First-principles data

| crystal | space group | theory | remark | alloy formation enthalpy from the Cmcm parent compounds TiSi and TiGe [meV atom⁻¹] |
|---|---|---|---|---|
| Ti4SiGe3 | Cm | AM05 | doubtful: it includes the strain energy of another functional's geometry | 9.008 |